Q: What does DFT-HSE06 give for the (001) surface of GaTaO4 (C2/m) (ending in O over O and GaO, from the bulk band edges)?
A: The E_vac − E_CBM is 2.6 eV.

Task: estimate the HISS+SOC result for a (010)-oriented Al2CuPtRu2 surface (Cmmm) (film thickness 12.6 Å).
Answer: near-Fermi-level density of states (DOS, window half-width ≈ 0.2 eV) 0.419 states/eV per atom

Q: What does r²SCAN+rVV10 give for ClF2GeRb (P2_1/m)?
A: The electron effective mass is 2.40 m_0.

Q: What does r²SCAN+rVV10 give for CsK2Na3Br6 (C2/m)?
A: The volume per atom is 32 Å³ per atom.